Crystal	Symmetry	Functional	Remark	Result
amorphous Si72Li28 oxide	-	r2SCAN+rVV10	a learned potential made the glass	vibrational contribution to the entropy at 300 K 1.76 k_B per atom; E_ZPE 99.0 meV atom⁻¹
ScPd₄Au₄	I4/mmm, No. 139	r2SCAN meta-GGA	-	E_hull 7 meV atom⁻¹; cohesive energy 4.25 eV atom⁻¹; DOS at the Fermi level 0.33 per eV per atom; bare Sommerfeld coefficient 7.11 mJ/(mol K²); mass per unit volume 14.17 g/cm^3; heat of formation with spin-orbit effects included -0.470 eV atom⁻¹
YZr₂Rh	P4mm, No. 99	r2SCAN meta-GGA	-	E_hull 122 meV atom⁻¹; cohesive energy 5.61 eV atom⁻¹; DOS at the Fermi level 0.90 per eV per atom; bare Sommerfeld coefficient 8.52 mJ/(mol K²); mass per unit volume 6.99 g/cm^3
V₄AlC₃ MAX phase	-	r2SCAN meta-GGA	-	50 K vibrational entropy 1.6 J/(mol K); 100 K vibrational entropy 16.0 J/(mol K); 200 K vibrational entropy 66.4 J/(mol K); 298 K vibrational entropy 116.0 J/(mol K); 600 K vibrational entropy 230.4 J/(mol K); 1000 K vibrational entropy 326.4 J/(mol K)